r²SCAN predicts that Zn2AuO3 (P2/m) has a unit-cell volume (Z = 2) of 151.7 Å³ and a volume per atom of 12.64 Å³.
PBEsol+D3 gives GaSnSr₂Si (Pm) a unit-cell volume (Z = 1) of 131.6 Å³.
GGA-PBEsol gives CaSr₆H₁₂Br₂ (P-6) a unit-cell volume (21 atoms) of 326.6 Å³.
GGA-PBE gives ZrCu₂MgO₄ (P-6m2) a unit-cell volume of 100.3 Å³ and a number of formula units Z of 1.
EAM (force field) predicts that Al₇Ni (Fmmm) has a unit-cell volume of 511.6 Å³ and a number of atoms in the cell of 32.
MS2 predicts that wurtzite CdS (P6₃mc) has a unit-cell volume of 101.9 Å³ and a number of formula units Z of 2.
rSCAN gives Al₂In₂PSbAs₂ (Cmm2) a unit-cell volume (16 atoms) of 421.0 Å³.
MACE-MPA-0 (machine-learned potential) predicts that In4As3Bi (P-43m) has a unit-cell volume of 258.8 Å³ and a number of atoms in the cell of 8.
r²SCAN predicts that Fe₂YBaO₅ (P4/mmm) (remark: doubtful) has a unit-cell volume of 114.8 Å³ and a number of atoms in the cell of 9.
HSE predicts that SbTaO₄ (Pnc2) has a unit-cell volume (12 atoms) of 162.3 Å³.
vdW-DF3-opt2 gives fayalite (Fe₂SiO₄) a unit-cell volume (28 atoms) of 296.8 Å³.
SevenNet-0+D3(BJ) (machine-learned potential) gives normal spinel SnZn₂O₄ (Fd-3m) a unit-cell volume (56 atoms) of 661.1 Å³.